Simulation summary

Within r2SCAN+rVV10, orthorhombic NH₄N₅ (Pcca, no. 54) is found to have a K/G of 3.04, a longitudinal wave velocity of 4.61 km/s, a transverse sound velocity of 2.21 km/s, a Debye sound velocity vD of 2.48 km/s, a Debye temperature θD of 355 K and a minimum lattice thermal conductivity of 1.2 W m-1 K-1.
Cu3SeCl2 (Cc) was studied in r2SCAN, where its EFG tensor eigenvalue Vzz for Se equals 11.3 ×10²¹ V/m² and its ηQ(Se) equals 0.33.
Within r2SCAN, Fe2Co5Pt5 (C2/m) is found to have a magnetization of 1.34 T and a spin polarization of the density of states at the Fermi level of -60 %.
Within r2SCAN, cubic NbTaTi₂ (F4̄3m, no. 216) is found to have a real part of the dielectric constant at a wavelength of 633 nm of -1.4 and an imaginary part of the dielectric function at 633 nm of 13.
Within r2SCAN+rVV10, monoclinic InRb₆P₃S₁₄ (C2/c, no. 15) is found to have a formation energy of -0.97 eV per atom.
Cs3PaF8 (C2/c) was studied in r2SCAN, where its E_hull equals 0.0 meV/atom, its cohesive energy (E_coh) equals 4.93 eV per atom, its mass per unit volume equals 4.82 g cm⁻³ and its E_form (SOC) equals -3.651 eV per atom.
tetragonal Sn₃Au₄CuSr₂ (P4̄m2, no. 115) was studied in r2SCAN, where its mean Bader charge on strontium atoms equals 1.45 e, its mean Bader charge on copper atoms equals 0.09 e, its mean Bader charge on gold atoms equals -1.00 e and its mean Bader charge on tin atoms equals 0.33 e.
Within r2SCAN, cubic Rh₁₆Zr₆Si₇ (Fm3̄m, no. 225) is found to have a mean Bader charge on zirconium atoms of 1.65 e, a mean Bader charge on rhodium atoms of -0.84 e and a mean Bader charge on silicon atoms of 0.51 e.